Computed values

When CdIn2SnAs4 in I-42m is calculated with HSE06 + spin-orbit coupling, the undoped Seebeck coefficient with scattering by density of states (300 K) is -471 μV/K, the undoped Seebeck coefficient with scattering by density of states (600 K) is -212 μV/K and the undoped Seebeck coefficient with scattering by density of states (900 K) is -136 μV/K.
When γ-silver iodide is calculated with r²SCAN + spin-orbit coupling, the undoped Seebeck coefficient with scattering by density of states (900 K) is -889 μV/K.
We ran HSE06 + spin-orbit coupling on W3MoTe6Se2 in P3m1 and found that its undoped Seebeck coefficient with scattering by density of states (300 K) is -276 μV/K, its undoped Seebeck coefficient with scattering by density of states (600 K) is -148 μV/K and its undoped Seebeck coefficient with scattering by density of states (900 K) is -133 μV/K.
When YBiO4 in C2/c is calculated with r²SCAN + spin-orbit coupling (remark: The undoped crystal's own electrons and holes change the coefficient by 10 μV/K or more up to 10¹⁸ per cm³ at 900 K, and the second set's often at heavier doping and lower temperature too. Those values hang on the gap, and on giving electrons and holes the same relaxation time. r2SCAN usually makes a gap too narrow. HSE06 gives these bands a gap of 2.27 eV), the undoped Seebeck coefficient with scattering by density of states (900 K) is -686 μV/K.
When InSbSe in Pm is calculated with r²SCAN + spin-orbit coupling (remark: The undoped crystal's own electrons and holes change the coefficient by 10 μV/K or more up to 10¹⁸ per cm³ at 900 K, and the second set's often at heavier doping and lower temperature too. Those values hang on the gap, and on giving electrons and holes the same relaxation time. r2SCAN usually makes a gap too narrow. HSE06 gives these bands a gap of 1.30 eV), the undoped Seebeck coefficient with scattering by density of states (600 K) is -662 μV/K and the undoped Seebeck coefficient with scattering by density of states (900 K) is -411 μV/K.
When Nb2Ru3Si2 in R3m is calculated with HSE06 + spin-orbit coupling, the undoped Seebeck coefficient with scattering by density of states (600 K) is -506 μV/K and the undoped Seebeck coefficient with scattering by density of states (900 K) is -373 μV/K.
When K5AuP2 in P63/mmc is calculated with r²SCAN + spin-orbit coupling (remark: The undoped crystal's own electrons and holes change the coefficient by 10 μV/K or more up to 10¹⁸ per cm³ at 600 K and up to 10¹⁹ at 900 K, and the second set's often at heavier doping and lower temperature too. Those values, of which some even have their sign reversed, hang on the gap, and on giving electrons and holes the same relaxation time. r2SCAN usually makes a gap too narrow. HSE06 gives these bands a gap of 1.23 eV), the undoped Seebeck coefficient with scattering by density of states (600 K) is -696 μV/K and the undoped Seebeck coefficient with scattering by density of states (900 K) is -456 μV/K.
We ran r²SCAN + spin-orbit coupling on Ca4SbAsO in I4mm and found that its undoped Seebeck coefficient with scattering by density of states (900 K) is -529 μV/K.
We ran HSE06 + spin-orbit coupling on ordered GeSe0.25S0.75 in P-1 and found that its undoped Seebeck coefficient with scattering by density of states (900 K) is -293 μV/K.
When niobium dioxide in I41/a is calculated with HSE06 + spin-orbit coupling, the undoped Seebeck coefficient with scattering by density of states (900 K) is -715 μV/K.
We ran r²SCAN + spin-orbit coupling on BiSbTe in Pnma (remark: The undoped crystal's own electrons and holes change the coefficient by 10 μV/K or more up to 10²⁰ per cm³ at 300 K, up to 10²⁰ at 600 K and up to 10²¹ at 900 K, and the second set's often at heavier doping and lower temperature too. Those values, of which some even have their sign reversed, hang on the overlap, and on giving electrons and holes the same relaxation time. r2SCAN can close a real gap. HSE06 gives these bands no gap) and found that its undoped Seebeck coefficient with scattering by density of states (300 K) is -5 μV/K, its undoped Seebeck coefficient with scattering by density of states (600 K) is -17 μV/K and its undoped Seebeck coefficient with scattering by density of states (900 K) is -24 μV/K.
When Bi2Ge3Te6 in R-3m is calculated with r²SCAN + spin-orbit coupling (remark: The undoped crystal's own electrons and holes change the coefficient by 10 μV/K or more up to 10¹⁸ per cm³ at 300 K, up to 10²⁰ at 600 K and up to 10²⁰ at 900 K, and the second set's often at heavier doping and lower temperature too. Those values hang on the gap, and on giving electrons and holes the same relaxation time. r2SCAN usually makes a gap too narrow. HSE06 gives these bands a gap of 0.19 eV), the undoped Seebeck coefficient with scattering by density of states (300 K) is 51 μV/K.
When Ag2SnGeS4 in Pmn21 is calculated with r²SCAN + spin-orbit coupling, the undoped Seebeck coefficient with scattering by density of states (900 K) is 328 μV/K.
When Cu3VTe3Se in R3m is calculated with r²SCAN + spin-orbit coupling (remark: The undoped crystal's own electrons and holes change the coefficient by 10 μV/K or more up to 10¹⁸ per cm³ at 600 K and up to 10¹⁹ at 900 K, and the second set's often at heavier doping and lower temperature too. Those values hang on the gap, and on giving electrons and holes the same relaxation time. r2SCAN usually makes a gap too narrow. HSE06 gives these bands a gap of 1.03 eV), the undoped Seebeck coefficient with scattering by density of states (600 K) is 482 μV/K and the undoped Seebeck coefficient with scattering by density of states (900 K) is 312 μV/K.
We ran r²SCAN + spin-orbit coupling on rhombohedral aluminum carbide and found that its undoped Seebeck coefficient with scattering by density of states (900 K) is -901 μV/K.
When SrTa2N4 in Cmcm is calculated with HSE06 + spin-orbit coupling, the undoped Seebeck coefficient with scattering by density of states (600 K) is -953 μV/K and the undoped Seebeck coefficient with scattering by density of states (900 K) is -655 μV/K.